- monoclinic Fe₇Ni₅ (#12): r²SCAN conventional cell volume (24 atoms) 271.4 Å³, volume per atom 11.31 Å³
- tetragonal MgHgSn₂P₄ (#82): HSE06 volume of the unit cell 401.4 Å³, number of atoms in the cell 16
- orthorhombic V₂HfTa₂C₅ (#44): MACE-MPA-0 (machine-learned potential) cell volume V (20 atoms) 212.8 Å³
- monoclinic Ba₂SrAl₂P₄ (#12): r2SCAN+rVV10 conventional cell volume (18 atoms) 467.6 Å³
- rhombohedral Ag₂MnTeO₆ (#146): PBEsol volume of the unit cell (hexagonal axes, Z = 3) 375.0 Å³, volume per atom 12.50 Å³
- Sc2CuIn (Fm-3m): r²SCAN volume of the unit cell 318.6 Å³, number of formula units Z 4
- tetragonal KBa₂Br₅ (#140): r2SCAN+rVV10 unit-cell volume (32 atoms) 1094 Å³
- K3Cu6S7 (P-4m2): r²SCAN conventional cell volume 312.5 Å³, number of formula units Z 1, volume per atom 19.53 Å³
- tetragonal Sc₂Si (#129): LDA conventional cell volume (Z = 2) 114.2 Å³
- orthorhombic GaAlO₃ (#62): r2SCAN+rVV10 cell volume 198.6 Å³, number of formula units Z 4, volume per atom 9.930 Å³
- cubic TiFeCoIn (#216): PBEsol conventional cell volume 212.8 Å³, number of atoms in the cell 16
- VRh3 (Pm-3m): SevenNet-l3i5 (machine-learned potential) unit cell volume 55.58 Å³, number of formula units Z 1, volume per atom 13.90 Å³